Computed values

Ga$_2$MnMgO$_6$ in R3 | r2SCAN+U and HSE06 | vibrational frequency with the highest IR intensity: 516 1/cm | band strength A of the most intense IR absorption: 3369 km/mol | IR intensity summed over all modes: 7813 km/mol | highest longitudinal-optic (LO) polar mode frequency: 740 1/cm
AlAuNiHf in P-3m1 | DFT-HSE06 | DOS within ~0.2 eV of E$_F$: 0.353 states/eV per atom